Computed values

Within HSE06, the point defect Va_Cu in orthorhombic ScCuSrSe2S [Cmcm] is found to have a (-1/0) thermodynamic transition level above the valence band edge of 0.02 eV and a (-1/0) thermodynamic transition level below the conduction band edge of 1.59 eV.